First-principles data

When monazite PrPO4 is calculated with DFT (r2SCAN), the hole Frohlich coupling is 6.45 and the mean longitudinal polar phonon is 58 meV.